SnSi$_4$C$_5$ (space group I$\bar{4}$m2) was studied in MACE-MPA-0 (machine-learned potential), where its unit cell volume equals 231.2 Å³, its number of atoms in the cell equals 20 and its volume per atom equals 11.56 Å³.
BaSr$_3$SnGe$_3$ (barium strontium tin germanide) (space group Pmm2) was studied in r2SCAN+SOC, where its cell volume V equals 252.7 Å³ and its number of formula units Z equals 1.